Compound & Space group & Theory & Result \\
\hline
ordered Mg$_{0.75}$Cd$_{0.25}$Te & P$\bar{4}$m2, No. 115 & r2SCAN+rVV10, quasi-harmonic to first order, at constant pressure, with the electrons' part, if any & heat capacity at constant pressure at 300 K by r2SCAN 47.4 J/(mol K) \\
strontium cadmium technetium oxide (Sr$_2$CdTcO$_6$) & P$\bar{1}$, No. 2 & DFT (r2SCAN) & energy above hull 23 meV/atom; cohesive energy 5.01 eV/atom; states at Fermi level 0.15 per eV per atom; unenhanced Sommerfeld coefficient 3.4 mJ/(mol K²); density 5.92 g/cm³ \\
strontium bismuth arsenide (Sr$_4$BiAs$_2$) & I$\bar{4}$2d, No. 122 & r2SCAN+rVV10 & energy above hull 62 meV/atom; cohesive energy 3.57 eV/atom; states at Fermi level 0.81 per eV per atom; unenhanced Sommerfeld coefficient 13.37 mJ/(mol K²); density 5.24 g/cm³; formation energy with spin-orbit coupling -1.236 eV/atom \\
Ni-Cu-Sn compound NiCuSn$_4$ & P4/mmm, No. 123 & PBEsol+DMFT & electronic heat capacity coefficient γ 4.740 mJ/(mol K²) \\
Ca-Ag-Ga compound Ca$_3$Ag$_2$Ga$_9$ & Immm, No. 71 & DFT (r2SCAN) & energy above hull 1 meV/atom; cohesive energy 3.11 eV/atom; states at Fermi level 0.17 per eV per atom; unenhanced Sommerfeld coefficient 5.6 mJ/(mol K²); density 5.94 g/cm³ \\
W-Pt-Ni compound W$_6$PtNi & P4/mmm, No. 123 & PBEsol+DMFT & electronic heat capacity coefficient γ 15.240 mJ/(mol K²) \\
barium nickel plutonium sulfide (BaNiPuS$_3$) & Cmcm, No. 63 & DFT (r2SCAN) & energy above hull 0.0 meV/atom; cohesive energy 4.96 eV/atom; states at Fermi level 0.45 per eV per atom; unenhanced Sommerfeld coefficient 6.36 mJ/(mol K²); density 6.49 g/cm³; formation energy with spin-orbit coupling -1.823 eV/atom \\
Ir-Co-Ni-Ga compound IrCo$_4$NiGa$_2$ & R$\bar{3}$m, No. 166 & PBEsol+DMFT & electronic heat capacity coefficient γ 145.28 mJ/(mol K²) \\